Computed values

r2SCAN+rVV10 predicts that RbPt2Te3 [R-3m] has a Pugh ratio (K/G) of 1.85, a longitudinal sound velocity vL of 2.53 km/s, a transverse speed of sound of 1.42 km/s, an average acoustic velocity of 1.58 km/s, a T_Debye of 150 K and a κL,min of 0.31 W m⁻¹ K⁻¹.